Simulation summary

PBEsol run on K2Te (space group P6_3/mmc) finished: unit-cell volume (6 atoms) = 218.7 Å³
r2SCAN+U+rVV10 run on Cs2PbNiCl6 (space group Fm-3m) finished: unit-cell volume (Z = 4) = 1150 Å³
r2SCAN+U run on Ni3GeO5 (space group R-3m) finished: unit-cell volume (hexagonal axes) = 2130 Å³, number of atoms in the cell = 216
r2SCAN run on Zn3Ga2Se6 (space group R3) finished: unit-cell volume (hexagonal axes) = 790.4 Å³, number of atoms in the cell = 33
r2SCAN run on Ti6Al2PN (space group C2/m) finished: unit-cell volume (Z = 2) = 305.2 Å³, volume per atom = 15.26 Å³
PET-OMat-S (machine-learned potential) run on Ca4CdAs (space group P4/mmm) finished: unit-cell volume = 198.5 Å³, number of formula units Z = 1
revTPSS run on Cu3Au-type ScPt3 finished: unit-cell volume (Z = 1) = 61.84 Å³, volume per atom = 15.46 Å³
r2SCAN+U run on CaCo2(PO4)2 (space group C2/c) finished: unit-cell volume = 1262 Å³, number of atoms in the cell = 104